compound & symmetry & functional & calculated band gap [eV] \\
\hline
tetragonal AcOCl & P4/nmm & DFT-HSE06 & 5.7 \\